Computed values

| formula | space group | method | result |
|---|---|---|---|
| CaAl2Sb | P4/mmm | HSE | conventional cell volume 91.20 Å³; number of formula units Z 1 |
| SnSiC2 | R3m | PET-OMAD-S (machine-learned potential) | conventional cell volume (hexagonal axes, 12 atoms) 156.7 Å³ |
| Ge3AsP2 | C2/m, monoclinic | r2SCAN+D3(BJ) | conventional cell volume (Z = 4) 529.6 Å³; volume per atom 22.07 Å³ |
| gadolinium dicarbide | C2/c, monoclinic | HSE12s | conventional cell volume 176.3 Å³; number of formula units Z 4; volume per atom 14.69 Å³ |
| HfZr5Ga3N3 | Cm | GAM | conventional cell volume (24 atoms) 389.7 Å³ |
| Nb3PN | Cmcm, orthorhombic | r²SCAN | conventional cell volume (Z = 4) 276.0 Å³ |
| zinc telluride | P6_422, hexagonal | HSE | conventional cell volume 156.6 Å³; number of atoms in the cell 6 |
| GaAlNa2S3Te | P1, triclinic | vdW-DF3-opt2 | conventional cell volume 198.5 Å³; number of formula units Z 1 |